First-principles data

Calculations on trigonal AlSiTe3 (P-31m) with optB88-vdW yield a unit-cell volume (10 atoms) of 297.3 Å³.
With GGA-PBEsol, we obtain for orthorhombic Cd2MgS3 (cadmium magnesium sulfide) (Imm2) a unit-cell volume (Z = 2) of 287.9 Å³.
Calculations on rhombohedral Y-Ni-Cu-Ga compound YNi2CuGa4 (R-3m) with GGA-PBEsol yield a unit-cell volume (hexagonal axes, 24 atoms) of 360.3 Å³.
With GGA-PBEsol, we obtain for monoclinic MgPd2O3 (magnesium palladium oxide) (C2/m) a unit-cell volume (Z = 4) of 262.6 Å³.
Calculations on monoclinic Al-Ni-Ag compound Al2NiAg3 (C2/m) with r²SCAN yield a unit-cell volume of 185.4 Å³ and a number of formula units Z of 2.
Calculations on GdCdAlTiO6 (Pc) with r2SCAN+U yield a unit-cell volume of 214.6 Å³ and a number of atoms in the cell of 20.
With PET-OMat-S (machine-learned potential), we obtain for tetragonal Cs2NaYCl6 (cesium sodium yttrium chloride) (I4/mmm) a unit-cell volume (Z = 2) of 648.1 Å³.
With r²SCAN, we obtain for tetragonal Li-Sr compound Li8Sr (P4/nnc) a unit-cell volume of 457.6 Å³ and a number of atoms in the cell of 18.
With GGA-PBEsol, we obtain for Ba2CaS3 (P-3m1) a unit-cell volume (6 atoms) of 170.6 Å³.
Calculations on trigonal BaMg2P2 (barium magnesium phosphide) (P-3m1) with MACE-MPA-0 (machine-learned potential) yield a unit-cell volume (Z = 1) of 124.8 Å³.
Calculations on tetragonal Ta-Al-W compound Ta4AlW5 (P4/mmm) with OFR2 yield a unit-cell volume of 163.6 Å³, a number of atoms in the cell of 10 and a volume per atom of 16.36 Å³.
Calculations on Cu2GeS4 (P-3m1) with GGA-PBEsol yield a unit-cell volume (Z = 1) of 122.9 Å³.
With r²SCAN, we obtain for monoclinic ZnCdHg6Te8 (zinc cadmium mercury telluride) (Pm) a unit-cell volume of 553.7 Å³ and a number of formula units Z of 1.
With r²SCAN, we obtain for triclinic K3Pb5ThF17 (potassium lead thorium fluoride) (P1) a unit-cell volume (Z = 1) of 428.7 Å³.
Calculations on tetragonal Ca2RhCuN (calcium rhodium copper nitride) (P4/mmm) with HSE yield a unit-cell volume of 93.75 Å³ and a number of formula units Z of 1.
With GGA-PBE, we obtain for PbF2 (Fm-3m) a unit-cell volume of 215.3 Å³ and a number of formula units Z of 4.
With rev-vdW-DF2, we obtain for trigonal MgB2H8 (P-3m1) a unit-cell volume of 99.64 Å³ and a number of formula units Z of 1.
With r²SCAN, we obtain for CaBi3O4Te2 (Cmcm) a unit-cell volume of 837.6 Å³, a number of atoms in the cell of 40 and a volume per atom of 20.94 Å³.
With r2SCAN-L, we obtain for Ti4GePN2 (P-6m2) a unit-cell volume (8 atoms) of 100.4 Å³.
Calculations on hemimorphite (Zn4Si2O7(OH)2·H2O) with GGA-PBE yield a unit-cell volume of 478.4 Å³ and a number of formula units Z of 2.
With PET-OMAD-S (machine-learned potential), we obtain for MgHfIrGa (F-43m) a unit-cell volume of 257.9 Å³ and a number of formula units Z of 4.
Calculations on orthorhombic Fe-Co-Pt compound FeCo2Pt5 (Imma) with GGA-PBEsol yield a unit-cell volume of 437.2 Å³ and a number of atoms in the cell of 32.
With r²SCAN, we obtain for rhombohedral Ba-Cu-Zn-Sn compound BaCuZnSn (R3m) a unit-cell volume (hexagonal axes, 12 atoms) of 312.8 Å³ and a volume per atom of 26.07 Å³.
With vdW-DF3-opt2, we obtain for tetragonal Ti-W-Ru compound Ti3WRu2 (P4/mmm) a unit-cell volume (6 atoms) of 88.71 Å³.